LiCoO2(0001) covered by monoclinic MoO2(10-1)
functional: r²SCAN+rVV10
shortest distance across the interface: 2.03 Å
interfacial dipole: 2.48 eV

LaSbP2 (Cm, monoclinic)
functional: DFT-HSE06
calculated energy gap: 0.0 eV

K3Al2As3 (P2_1/m, monoclinic)
functional: r²SCAN+rVV10
mean atoms-in-molecules (AIM) basin volume for K: 23.0 Å3
mean atoms-in-molecules (AIM) basin volume for Al: 7.5 Å3
mean atoms-in-molecules (AIM) basin volume for As: 44.5 Å3

ScHfIn2 (P4/mmm, tetragonal)
functional: DFT-r2SCAN
elastic constant C11: 153 GPa
elastic constant C12: 47.7 GPa
elastic constant C13: 62.8 GPa
elastic constant C33: 139 GPa
elastic constant C44: 71.2 GPa
elastic constant C66: 43.4 GPa

Ni(111) on a TlInS2(0001) substrate
functional: r²SCAN+rVV10 with HSE06 band edges
remark: this method failed a lab check: a barrier's change between two metals on one substrate
barrier height ΦBn: 0.08 eV
barrier height ΦBp: 0.70 eV

SrMg2P2 (I4/mmm, tetragonal)
functional: DFT-PBEsol
hole effective mass (harmonic mean over directions): 0.453 mₑ
modulus of rigidity (Hill average): 14.58 GPa
E_Hill: 39.80 GPa
stiffness matrix element C11: 120.0 GPa
stiffness matrix element C12: 14.14 GPa

Ba2CuZrSe5 (Cmc2_1, orthorhombic)
functional: r²SCAN+rVV10
calculated energy gap: 0.0 eV

Tb(SO4)F·H2O (P2_1/c, monoclinic)
functional: DFT-HSE06
remark: 4f levels left out
calculated energy gap: 8.1 eV